Task: estimate the rVV10 result for ZnGeTe (space group P3m1).
Answer: cell volume V (3 atoms) 74.06 Å³

Q: What does PET-OMat-S (machine-learned potential) give for GaAl3Fe4Ge4 (space group I4mm)?
A: The unit cell volume is 346.9 Å³ and the number of formula units Z is 2.

Q: What does PBE0 give for orthorhombic chromium monoboride?
A: The cell volume (8 atoms) is 66.72 Å³.

Task: estimate the r2SCAN result for Tb2BaO4 (space group Pnma).
Answer: conventional cell volume 441.6 Å³, number of atoms in the cell 28 and volume per atom 15.77 Å³

Q: What does PET-MAD-S 1.6+D3(BJ) (machine-learned potential) give for zinc telluride (space group R-3m)?
A: The volume of the conventional unit cell (hexagonal axes, Z = 6) is 328.6 Å³ and the volume per atom is 27.38 Å³.

Q: What does r2SCAN give for Zn2NCl (space group I-42d)?
A: The cell volume V is 262.6 Å³ and the number of atoms in the cell is 16.

Q: What does HSE06 give for CsCl-type CuTi?
A: The conventional cell volume is 28.86 Å³ and the number of atoms in the cell is 2.

Q: What does GFN1-xTB (tight binding) give for NbW2MoSe8 (space group P3m1)?
A: The conventional cell volume (Z = 1) is 225.1 Å³.

Task: estimate the HSE06 result for In3MgBa (space group I4mm).
Answer: unit-cell volume 297.0 Å³ and number of atoms in the cell 10

Task: estimate the r²SCAN+rVV10 result for SnHfO3 (space group R-3).
Answer: unit cell volume (hexagonal axes, 30 atoms) 510.3 Å³ and volume per atom 17.01 Å³

Task: estimate the HISS result for Ag2FeInO4 (space group C2/m).
Answer: volume of the unit cell (Z = 2) 215.3 Å³

Q: What does r2SCAN give for Au (space group Fm-3m)?
A: The unit cell volume (4 atoms) is 70.12 Å³.